Computed values

Compound  Symmetry  Case  Theory  Remark  Result
zinc-blende KCl  -  -  DFT-PBE  -  magnetization M 0.00 μ_B/atom
VWCP  R3m  -  DFT-r2SCAN  -  enthalpy of formation -0.34 eV/atom
Fe2O(AsO4)  C2/c  -  r²SCAN+U  -  largest site-resolved magnetic moment 3.95 μB; Js 0.00 T; magnetic energy difference ΔE = E_other − EFM (lowest-energy other order) -56 meV per magnetic atom
AlOCl  Pmmn  isolated sheet, 2-layer  rev-vdW-DF2  -  cleaving energy 0.23 J m⁻²
Si5GeC2  P-42m  -  DFT (LDA)  -  compression modulus 133 GPa
Ta2CoNi  Pmmm  -  DFT-PBEsol  without LO-TO splitting  highest phonon wavenumber at q = 0 (without LO–TO splitting) 229 1/cm
Pt2O  P-3m1  -  DFT (LDA)  doubtful  density of electronic states g(E) within roughly 0.2 eV on either side of the Fermi level 0.277 states/eV per atom
HfZr2C3  I4/mmm  -  DFT-PBEsol  -  C33 514.6 GPa; C44 160.5 GPa; Poisson's ratio from the Hill-averaged bulk and shear moduli 0.206; polycrystalline longitudinal elastic wave velocity vl 7.392 km/s; transverse wave speed cT in a polycrystalline solid 4.495 km/s; Debye temperature derived from elastic moduli 636.0 K